First-principles data

- YNi4As2 [P4_2/mnm]: r2SCAN mean force-constant self-term for Y 141 N/m, mean force-constant self-term for Ni 112 N/m, mean force-constant self-term for As 183 N/m